Calculated properties

HSE run on La3NPBi(0 1 0) (space group P21/m), 6.5 Å slab finished: calculated energy gap = 0.15 eV